First-principles data

Formula  Symmetry  Method  Result
Ir₂SrAs₂  I4/mmm  DFT (PBEsol)  unit cell volume (Z = 2) 196.9 Å³
Al₆Ni₃PtCo₂  P2/m  DFT (PBEsol)  unit cell volume 144.6 Å³; number of formula units Z 1
Ba2AuSbS4  Pmmm  PET-OMat-S (machine-learned potential)  unit cell volume 237.2 Å³; number of atoms in the cell 8
Nd3Au3Bi4  I-43d  HSE06+D3  unit cell volume (40 atoms) 1010 Å³; volume per atom 25.26 Å³
Sc3Os2Si3  Cmcm  DFT (r2SCAN)  unit cell volume (Z = 4) 540.5 Å³
Li₃F₂Cl  P3̄m1  DFT (PBEsol)  unit cell volume (Z = 1) 64.37 Å³
W₃NbSe₈  Pm  r2SCAN+D3(BJ)  unit cell volume 252.8 Å³; number of atoms in the cell 12
GaIn₇Te₄Se₄  Pm  MACE-MPA-0+D3(BJ) (machine-learned potential)  unit cell volume (16 atoms) 511.7 Å³
SnCdS₂  I4/mcm  DFT (PBEsol)  unit cell volume (16 atoms) 437.6 Å³
yttrium fluoroselenide (YSeF)  P6̄m2  LAK  unit cell volume 56.31 Å³; number of formula units Z 1
L10 NiPt  P4/mmm  EAM (force field)  unit cell volume 25.22 Å³; number of formula units Z 1
NaSiTe₂  P1̄  r2SCAN+rVV10  unit cell volume (Z = 6) 761.0 Å³
CuNi₄Y₂P₃  P4̄m2  DFT (r2SCAN)  unit cell volume 141.0 Å³; number of formula units Z 1; volume per atom 14.10 Å³
AuPt₂Mo  P4/mmm  OFR2  unit cell volume 62.32 Å³; number of formula units Z 1; volume per atom 15.58 Å³
SnMn₃  P6₃/mmc  MACE-MPA-0 (machine-learned potential)  unit cell volume 111.2 Å³; number of atoms in the cell 8
Nb₈Ru₂Ba₆LiO₃₀  Amm2  DFT (r2SCAN)  unit cell volume 1272 Å³; number of formula units Z 2; volume per atom 13.53 Å³
Ba5As2P  Ama2  PET-MAD-S 1.6 (machine-learned potential)  unit cell volume (32 atoms) 1186 Å³
RbKNb2Te4  P-3m1  r2SCAN+rVV10  unit cell volume 227.9 Å³; number of formula units Z 1
Al₅Ni₂Ta  I4/mmm  MACE-MPA-0 (machine-learned potential)  unit cell volume 223.3 Å³; number of formula units Z 2; volume per atom 13.96 Å³
Al₉PtSr  P6₃/mmc  DFT (r2SCAN)  unit cell volume 412.9 Å³; number of formula units Z 2
SnMg₂₂Te₂₄  P1  r2SCAN+rVV10  unit cell volume (47 atoms) 1581 Å³
Zn2SbI  P-4m2  r2SCAN+rVV10  unit cell volume 120.9 Å³; number of atoms in the cell 4
Mo3Nb  Cmcm  PET-OMat-S (machine-learned potential)  unit cell volume (16 atoms) 261.6 Å³
CdHgSeTe  Pmm2  PBE+D3(BJ)  unit cell volume 128.5 Å³; number of formula units Z 1; volume per atom 32.13 Å³
CdBaB₂O₅  C2  DFT (r2SCAN)  unit cell volume (Z = 2) 248.9 Å³; volume per atom 13.83 Å³
Ge₂Sb₂S₅  Cm  DFT (r2SCAN)  unit cell volume (18 atoms) 448.0 Å³
In₃Ir₂TiZr₂  Amm2  DFT (PBEsol)  unit cell volume (Z = 2) 302.1 Å³; volume per atom 18.88 Å³
Al₃InMg₂Te₄Se₄  P1  r2SCAN+rVV10  unit cell volume 410.5 Å³; number of atoms in the cell 14; volume per atom 29.32 Å³
NiKO₆I  P312  vdW-DF-C09  unit cell volume (Z = 1) 131.4 Å³
rock-salt gallium arsenide  Fm3̄m  GFN1-xTB (tight binding)  unit cell volume (8 atoms) 156.9 Å³; volume per atom 19.62 Å³
strontium iodide (SrI₂)  Pnma  DFT (r2SCAN)  unit cell volume 526.8 Å³; number of formula units Z 4
Pt(NH3)2(OH)Cl·H2O  P21/c  r2SCAN+rVV10  unit cell volume (Z = 4) 572.4 Å³